formula; space group; functional; calculated monolayer band gap [eV]
UZr2Se6; P-31m; HSE06 hybrid DFT; 1.80